BaSr2MgSi2O8 (space group P-3m1); HSE06; calculated E_gap 6.74 eV
LiNbO3-type lithium metatantalate, +3% uniaxial deformation along [0001], cell otherwise fixed; HSE06; calculated E_gap 4.83 eV [observed: unstrained LiTaO3 (R3c): band gap = 4.7 eV]
orthorhombic ordered BaS0.25Se0.75 (space group Pmmm, no. 47); HSE06; calculated E_gap 2.86 eV
tetragonal Ca2MnPt3Si4 (space group P-4m2, no. 115); r2SCAN; calculated E_gap 0.00 eV
Ga4As2PSb (space group I-4); r²SCAN0; calculated E_gap 1.96 eV
monoclinic nickel(II) selenate (NiSeO4) (space group C2/c, no. 15); HSE06; calculated E_gap 4.10 eV
monoclinic I4NaPu (space group C2/m, no. 12); HSE06; calculated E_gap 2.79 eV
monoclinic F5PdSr (space group C2/c, no. 15); HSE06; calculated E_gap 2.86 eV
monoclinic Br2FKSn (space group P21/m, no. 11); HSE06; calculated E_gap 3.69 eV
trigonal AcAlO6Pu (space group P312, no. 149); HSE06; calculated E_gap 2.66 eV
trigonal Br6CaLiU (space group P-31c, no. 163); HSE06; calculated E_gap 3.17 eV
monoclinic Al5IrNb2 (space group C2/m, no. 12); r2SCAN; calculated E_gap 0.00 eV